r²SCAN+rVV10 gives BaGdAuSe$_3$ in Cmcm, orthorhombic (remark: without LO-TO splitting) a highest Γ-point phonon frequency of 184 cm^-1. r²SCAN+U predicts that Sr$_4$CoMn$_2$O$_9$ in P1, triclinic has a specific heat c$_v$ at 298 K of 0.483 kJ/(kg K). DFT-r2SCAN predicts that Mn$_4$P$_3$ in C2/m, monoclinic has a Mn 3d contribution to N(E$_F$) in states per eV per Mn atom of 0.54 and a P 3p contribution to N(E$_F$) in states per eV per P atom of 0.17. DFT-r2SCAN predicts that Nb$_2$VRh in P4$_2$/mmc, tetragonal has a Nb–Nb nearest-neighbor distance of 2.51 Å, a V–V nearest-neighbor distance of 2.51 Å and a NN Nb–Rh separation of 2.80 Å. DFT-r2SCAN gives RhSnIrO$_6$ in P4$_2$nm, tetragonal a maximum integrated spin magnetization within an atomic sphere of 0.56 μ_B and an energy of the most stable non-altermagnetic spin configuration with respect to the most stable altermagnetic one of -1.9 meV per magnetic atom. DFT-r2SCAN predicts that CaIn$_2$O$_4$ in Pnma, orthorhombic has a largest ω$_{LO}$ among the polar modes of 660 cm^-1. DFT-HSE06 predicts that Cu$_3$Zn(OH)$_6$Cl$_2$ in P-3m1, trigonal has a computed E$_g$ (1L) of 3.50 eV. r²SCAN+rVV10 predicts that LaAgBr$_4$ in C2/m, monoclinic has an in-plane m$_e$* of 2.8 mₑ, an electron effective mass for density of states calculations of 4.6 mₑ, an effective density of states at the conduction band edge at 300 K of 2.5e+20 per cm³, a spacing of the two lowest CBs of 0.26 eV, a m$_h$* of 1.4 mₑ and an effective hole mass in the layer plane of 1.1 mₑ.